Computed values

## Au-Bi compound Au2Bi (Fd-3m)
rVV10 results
unit cell volume: 540.3 Å³
number of atoms in the cell: 24

## scandium tantalum germanide ScTa6Ge (F4132)
DFT (r2SCAN) results
unit cell volume (Z = 8): 1148 Å³

## nickel chromium zirconium oxide NiCr2ZrO6 (P2/c)
r2SCAN+U+rVV10 results
unit cell volume (Z = 8): 797.6 Å³

## TaP (I41md)
hybrid DFT (HSE06) results
unit cell volume (Z = 4): 124.2 Å³
volume per atom: 15.52 Å³

## titanium tantalum vanadium carbide Ti6TaVC4 (Cm)
SevenNet-0 (machine-learned potential) results
unit cell volume: 315.5 Å³
number of formula units Z: 2

## strontium tin germanide Sr2SnGe (Amm2)
r2SCAN+rVV10 results
unit cell volume (8 atoms): 251.2 Å³
volume per atom: 31.40 Å³

## Ba3U2O4N3 (Immm)
DFT (r2SCAN) results
unit cell volume (Z = 2): 421.2 Å³

## lanthanum cobalt antimonide LaCoSb (I41md)
DFT (r2SCAN) results
unit cell volume (Z = 4): 284.6 Å³

## Zr2Ti2PdPt3Si4 (Fmm2)
hybrid DFT (HSE06) results
unit cell volume: 848.9 Å³
number of formula units Z: 4

## W5Al (Cmmm)
revTPSS results
unit cell volume (Z = 2): 185.5 Å³

## Gd-Zn-Sn compound GdZnSn2 (P4/nmm)
DFT (r2SCAN) results
unit cell volume: 188.6 Å³
number of atoms in the cell: 8

## sodium silicide NaSi (C2/c)
DFT (r2SCAN) results
unit cell volume: 757.8 Å³
number of atoms in the cell: 32

## Rb2Ni2ZnO4 (C2/c)
PBE+U results
unit cell volume: 581.0 Å³
number of formula units Z: 4
volume per atom: 16.14 Å³

## gallium germanide Ga2Ge (Cmcm)
DFT (r2SCAN) results
unit cell volume (Z = 4): 242.0 Å³
volume per atom: 20.17 Å³

## Cs5GdO3S (P1)
DFT (PBE) results
unit cell volume (10 atoms): 349.6 Å³
volume per atom: 34.96 Å³

## AgAsNF (R3m)
SevenNet-0+D3(BJ) (machine-learned potential) results
unit cell volume (hexagonal axes, 12 atoms): 156.7 Å³

## ScAsSe (Pnma)
r2SCAN+D3(BJ)-ATM results
unit cell volume: 234.0 Å³
number of formula units Z: 4
volume per atom: 19.50 Å³

## SrCl2 (P63/mmc)
rev-vdW-DF2 results
unit cell volume (Z = 2): 146.6 Å³

## quartz-type AlAsO4
SevenNet-l3i5 (machine-learned potential) results
unit cell volume: 261.1 Å³
number of atoms in the cell: 18

## magnesium mercury zinc oxide MgHg2Zn2O5 (R3m)
DFT (PBEsol) results
unit cell volume (hexagonal axes): 410.2 Å³
number of atoms in the cell: 30

## In2Al2N3Sb (Pmm2)
DFT (r2SCAN) results
unit cell volume: 144.5 Å³
number of atoms in the cell: 8

## lead telluride PbTe (P63/mmc)
r2SCAN+rVV10 results
unit cell volume: 275.6 Å³
number of atoms in the cell: 8
volume per atom: 34.45 Å³

## magnesium scandium oxide MgSc2O4 (Fd-3m)
PET-MAD-S 1.6+D3(BJ) (machine-learned potential) results
unit cell volume: 662.1 Å³
number of formula units Z: 8
volume per atom: 11.82 Å³

## Rb2LiPO4 (F-43m)
DFT (r2SCAN) results
unit cell volume: 486.4 Å³
number of formula units Z: 4

## BeZnS2 (P-4m2)
DFT (r2SCAN) results
unit cell volume (4 atoms): 67.56 Å³

## Sc2Al3In3O12 (R3)
DFT (PBEsol) results
unit cell volume (hexagonal axes, 60 atoms): 642.5 Å³

## In2Te2S (Imm2)
r2SCAN+rVV10 results
unit cell volume (10 atoms): 327.0 Å³

## zinc gold gallium telluride Zn2AuGaTe4 (I-42m)
r2SCAN+rVV10 results
unit cell volume: 460.3 Å³
number of atoms in the cell: 16

## dysprosium nickel arsenide Dy2Ni12As7 (P-6)
DFT (PBE) results
unit cell volume: 290.0 Å³
number of atoms in the cell: 21
volume per atom: 13.81 Å³

## BaSI (Immm)
PET-MAD-S 1.6 (machine-learned potential) results
unit cell volume: 480.5 Å³
number of formula units Z: 4
volume per atom: 40.04 Å³

## RuNiAl2 (P4/mmm)
DFT (PBE) results
unit cell volume (4 atoms): 51.71 Å³

## RbBe2BO3F2 (R32)
DFT (PBE) results
unit cell volume (hexagonal axes, 27 atoms): 356.4 Å³